Calculated properties

compound & space group & method & average nearest-neighbor distance around Sb (CN = 6) [angstrom] & average nearest-neighbor distance around Bi (CN = 6) [angstrom] \\
\hline
BiSb3Te4Br4 & No. 8 & r²SCAN+D3(BJ) & 3.020 & 3.030 \\